DFT results

Calculations on rock-salt ScSb (Fm-3m) with r2SCAN yield an isotropically averaged Drude plasma energy of 2.638 eV, a direction-averaged resistivity scaling figure of merit (ρ0λ) of 49.56 10⁻¹⁶ Ω m², a νH of 0.257, a polycrystalline longitudinal sound velocity of 4.798 km/s, a S-wave velocity of the polycrystalline material of 2.744 km/s and an elastic Debye temperature θD of 308.6 K. Calculations on hexagonal Hf3MoN4 (P-6m2, No. 187) with r2SCAN (remark: without LO-TO splitting) yield a top zone-centre optical mode of 620 cm-1. With PET-MAD-S 1.6+D3(BJ) (machine-learned potential), we obtain for a 2D sheet of orthorhombic WMoS4 (Pmma, No. 51) (2 layers) a cleavage energy Ecl of 0.51 J/m^2. Calculations on hexagonal CePdP (P6_3/mmc, No. 194) with r²SCAN+rVV10 yield a ρ of 7.59 g/cm3, a formation energy ΔEcp relative to the most competing phases of -73 meV atom⁻¹, an atomization energy per atom of 5.48 eV/atom and an electronic density of states at the Fermi level N(EF) of 0.34 per eV per atom. With r²SCAN with spin-orbit coupling, we obtain for cubic KNa2Sb (Fm-3m, No. 225) a split-off energy Δ0 at the VBM in r²SCAN of 0.537 eV, a valence-band-edge spin splitting calculated with r²SCAN of 0.000 meV, a Rashba parameter at the VBM (r2SCAN) of 0.00 eV Å, a r2SCAN spin splitting at the conduction band minimum of 0.000 meV and a Rashba parameter at the conduction band minimum (r2SCAN) of 0.00 eV Å. Calculations on ScN6 (P63/m) with r2SCAN yield a heat of formation of -0.13 eV/atom. Calculations on Sr2CrO3 (Immm) (start: r²SCAN) with spin-polarised G0W0@r²SCAN (with PBEsol+U's spin-orbit coupling added) yield a fundamental gap from one-shot GW on top of r2SCAN with SOC included of 1.92 eV and an energy separation between spin-up and spin-down conduction band minima from single-shot GW on r2SCAN with SOC of 0.00 eV. Calculations on cubic Be3SiB2 (Pn-3m, No. 224) (no spin) with r2SCAN yield an atomic volume of 8.5 Å³/atom. Calculations on tetragonal LiCo2BS4 (I-4, No. 82) with r2SCAN yield a ρ of 2.65 g/cm3, a formation energy ΔEcp relative to the most competing phases of 172 meV atom⁻¹ and an atomization energy per atom of 4.17 eV/atom. Calculations on vacancy-ordered double perovskite rubidium hexabromopalladate(IV) with r²SCAN+rVV10 yield a ρ of 4.57 g/cm3, a formation energy ΔEcp relative to the most competing phases of -81 meV atom⁻¹ and an atomization energy per atom of 2.80 eV/atom. Calculations on tetragonal SrCu2Se2 (I4/mmm, No. 139) with PBEsol yield a GH of 23.62 GPa, a Young's modulus (Voigt–Reuss–Hill average) of 63.58 GPa, an elastic stiffness c11 of 129.1 GPa, an elastic stiffness c12 of 26.20 GPa and an elastic stiffness c13 of 47.67 GPa. With LDA, we obtain for hexagonal LiAgGe (P6_3mc, No. 186) (on the lattice of LiGaGe) a density of states within about 0.2 eV of the Fermi energy of 0.369 states/eV per atom.